Simulation summary

We ran mBEEF on As substituting for Si (site 5 of 7) in Si11C (Pmm2) (1 in 44) (remark: doubtful: it includes the strain energy of another functional's geometry) and found that its substitution energy is 0.01 eV.
We ran r²SCAN on monoclinic VMo4Al (C2/m) and found that its volume is 15.1 Å³ per atom.
When rhombohedral CaFeSn(PO4)3 (R3c) is calculated with r2SCAN+U, the bulk modulus is 133 GPa.
We ran r²SCAN on monoclinic Ba2Mg3Ag2 (C2/m) and found that its volume is 30.0 Å³ per atom.